DFT results

Calculations on tetragonal germanium(IV) oxide (GeO2) in I-4m2, #119 with hybrid DFT (HSE06) yield a magnetic moment of 0.00 μB/formula unit.
With r²SCAN+rVV10, we obtain for InGeAsO6 in P-31c a total magnetic moment of 0.00 μB per formula unit.
Calculations on tetragonal U3Pt7 in I4/mmm, #139 with DFT (r2SCAN) yield a magnetic moment of 0.00 μB/formula unit.
Calculations on orthorhombic Fe8Ga3Al in Immm, #71 with DFT (r2SCAN) yield a net moment per formula unit of 19.84 μB.
With DFT-PBEsol, we obtain for orthorhombic MnFe14Si in Cmmm, #65 a net magnetic moment of 29.19 μB/formula unit.
With r²SCAN+U, we obtain for monoclinic ferrous dihydrogen pyrophosphate (FeH2P2O7) in C2/c, #15 a magnetic moment of 0.00 μB/formula unit.
With DFT (r2SCAN), we obtain for La3ScIn4 in P4/mmm a net moment of 0.00 μB/formula unit.
With HISS, we obtain for U3O8 in Cmmm (remark: other calculations of this phase find no net moment) a net magnetic moment of 2.00 μB/formula unit.
Calculations on rhombohedral SrAl2P2 in R-3m, #166 with DFT-PBE yield a magnetic moment of 0.00 μB/formula unit.
Calculations on ZrScTi2V2Ru2 in P-4m2 with DFT-PBEsol yield a magnetic moment of 0.00 μB/formula unit.
With hybrid DFT (HSE06), we obtain for rhombohedral Cu2SnGeO6 in R3, #146 (remark: another spin order may be lower) a magnetic moment per formula unit of 2.0 μB.
Calculations on Ag3(AsO4)2 in P1 with DFT (r2SCAN) yield a magnetic moment per formula unit of 1.00 μB.
With DFT-PBEsol, we obtain for BaCoPtAs2 in I-4m2 (remark: not the ground state) a magnetic moment of 1.16 μB per formula unit.
With DFT (r2SCAN), we obtain for orthorhombic LaLuS3 in Pnma, #62 a net moment of 0.00 μB/formula unit.
With DFT (r2SCAN), we obtain for orthorhombic Sr2Hg in Pnma, #62 (remark: the magnetic order is undecided) a total magnetic moment of 0.27 μB/formula unit.
With DFT (r2SCAN), we obtain for orthorhombic LaCoRu2B2 in Cmmm, #65 a total magnetic moment of 0.00 μB per formula unit.
Calculations on rhombohedral Mn2SeTe in R3m, #160 with DFT-PBEsol (remark: not the ground state) yield a total moment μ_tot of 9.60 μB per formula unit.
With r²SCAN-L, we obtain for cubic ReCo2Ge in Fm-3m, #225 (remark: another spin order may be lower) a magnetic moment of 4.85 μB/formula unit.
With r²SCAN+rVV10, we obtain for tetragonal Ti3Cu2CdGa6 in P4/mmm, #123 a net magnetic moment of 0.00 μB/formula unit.
With HISS, we obtain for orthorhombic ZrFe4SiGe in Cmmm, #65 (remark: another spin order may be lower) a net magnetic moment of 11.33 μB per formula unit.
Calculations on orthorhombic Nb4W2AuHg in Pmma, #51 with DFT (r2SCAN) yield a net magnetic moment of 0.00 μB per formula unit.
With optB86b-vdW, we obtain for orthorhombic KLiO in Cmce, #64 a total moment μ_tot of 0.00 μB per formula unit.
With DFT (r2SCAN), we obtain for monoclinic yttrium metaborate (YB3O6) in C2, #5 a magnetic moment of 0.00 μB per formula unit.
Calculations on cubic In12Sn5Te12 in I-43m, #217 with r²SCAN+rVV10 yield a total spin moment of 0.00 μB per formula unit.